Within GGA-PBEsol, the (100) surface of Cu2CdSiS4 [I-42m] (10.8 Å film) is found to have a valence band maximum below the vacuum level of 5.86 eV.

Within r2SCAN+rVV10, C₃H₁₀N₉NaO₅ [Pc, #7] is found to have an electron effective mass m* (in-plane) of 13 m_e, an electron effective mass for density of states calculations of 12 m_e, a 300 K effective density of conduction-band states N_C of 9.9e+20 cm⁻³, an energy separation between the two lowest conduction bands of 0.00 eV, a m_h of 8.5 m_e and an in-plane effective mass of holes of 7.1 m_e.

MgSc₂F₈ [C2/m, #12] was studied in r²SCAN, where its frequency of the strongest IR mode equals 393 cm-1, its highest infrared intensity among the vibrational modes equals 822 km/mol, its total infrared absorption intensity equals 4204 km/mol and its wavenumber of the highest-lying longitudinal polar phonon equals 736 cm-1.

Within r²SCAN, AuInGa₃ [P2₁/m, #11] is found to have an orbital-resolved DOS at E_F for Au 5d (eV⁻¹ per Au atom) of 0.095, an orbital-resolved DOS at E_F for In 5s (eV⁻¹ per In atom) of 0.10, an orbital-resolved DOS at E_F for In 5p (eV⁻¹ per In atom) of 0.28, an orbital-resolved DOS at E_F for Ga 4s (eV⁻¹ per Ga atom) of 0.11 and an orbital-resolved DOS at E_F for Ga 4p (eV⁻¹ per Ga atom) of 0.29.

Within HSE, Y2O2Te [P-3m1] (temperature: 300) is found to have a largest principal value of the lattice thermal conductivity tensor at 300 K (HSE06, phonon BTE) of 10.22 W/mK, an isotopically pure mean κ_L at 300 K (HSE06, BTE) of 10.19 W/mK, a four-phonon scattering fraction for heat-carrying phonons at 300 K (BTE, HSE06) of 5.0 %, a phonon MFP at 50% of cumulative κ_L at 300 K from the HSE06 Boltzmann transport equation of 33.9 nm, a BTE-calculated a-axis lattice thermal conductivity κ_L at T = 300 K at the HSE06 level of 10.22 W/mK and a HSE06 phonon thermal conductivity in the b direction at 300 K from Boltzmann transport theory of 10.22 W/mK.

the Mg₂Ge (111) [Fm3̄m]/C (111) [Fd3̄m] interface was studied in r2SCAN+rVV10 with HSE06 band edges, where its CBO (Mg₂Ge − C) equals -3.81 eV.

Within r²SCAN, Co₃Al₉Si [P6₃/mmc, #194] is found to have a ħω_max of 55 meV.

ZnSnH₆ [R3̄, #148] was studied in GGA-PBEsol, where its theoretical band gap equals 0.00 eV.

CdTe (110) [F4̄3m] grown on SrTiO₃ (110) [Pm3̄m] was studied in r2SCAN+rVV10, where its work of separation per unit area equals 0.38 J/m^2, its shortest interatomic distance across the interface equals 2.22 angstrom and its interfacial dipole shift equals 0.53 eV.

Within mBEEF, Y2AgF8 [C2/m] (on the lattice of La2AgF8) is found to have a theoretical band gap of 0.00 eV.

Within r2SCAN+rVV10, SbAs₃Te₆ [P2₁/m, #11] is found to have an energy spacing of the two uppermost valence bands of 0.09 eV.

Within r²SCAN, Lu3Ni6Si2 [Im-3m] is found to have a C_abs/V of a small sphere in water (400–700 nm) of 18 μm²/μm³ and a C_abs/V of a small sphere in water (700–1350 nm) of 3.9 μm²/μm³.